DFT results

formula; symmetry; case; theory; E_g used (HSE06+SOC, < 0 for band overlap) [eV]
K2SbAsS4; Pc; temperature: 600, bands: hse06, doping: 21; r2SCAN's bands fitted to HSE06's (with spin-orbit coupling); 2.47
monoclinic ordered Sr0.5Ca0.5O2; C2, No. 5; temperature: 600, bands: hse06, doping: 19; r2SCAN's bands fitted to HSE06's (with spin-orbit coupling); 5.12